Computed values

Ni2La3Si4 (space group C2/m, #12) by DFT-r2SCAN -> Drude plasma frequency 3.10 eV, square root of the mean-square Fermi velocity 3.84 ×10⁵ m/s, ρ0λ product 20.6 ×10⁻¹⁶ Ω m², ħω_p,min 2.11 eV, largest principal plasma frequency 3.77 eV, resistivity–mean free path product along the best axis 14.2 ×10⁻¹⁶ Ω m²
spiroffite (Mn2Te3O8) by DFT-HSE06 -> computed band gap 3.60 eV
full-Heusler GaNbNi2 by DFT-r2SCAN -> cell volume per atom 13.1 A^3/atom
SmSeO3Cl (space group Pnma, #62), point defect F_{O}, direct coordinates 0.25 0.25 0.81, Wyckoff symbol 4c by r2SCAN with HSE06 band edges (remark: further charges may be stable) -> 0–0 transition energy for electron capture starting from charge state +1 3.27 eV, lattice relaxation energy for electron capture by the +1 charge state 1.92 eV, average phonon energy ⟨ħω⟩ for electron trapping at a defect of charge +1 55 meV, lower bound on the electron–phonon coupling strength (Huang–Rhys S) for electron capture at defect charge +1 35.1, classical barrier for electron capture by multiphonon emission at a center of charge +1 0.24 eV, emission peak energy for radiative electron capture in charge state +1 1.35 eV
SnGe7C4 (space group P3m1), +0.5% uniaxial strain along [11-20] by DFT-r2SCAN -> mean lateral strain ε_lat -0.113 %
pseudowollastonite-type SrGeO3 (space group C2/c) by DFT-r2SCAN -> enthalpy of formation -2.52 eV per atom
CuAg2SbTe4 (space group I-42m, #121) by r2SCAN+rVV10, from the optical spectrum -> ħω_p (Drude) 2.08 eV
In2NbHf3 (space group Cmmm, #65) by DFT-r2SCAN -> elastic modulus c44 75.7 GPa, elastic modulus c55 94.2 GPa, elastic modulus c66 32.1 GPa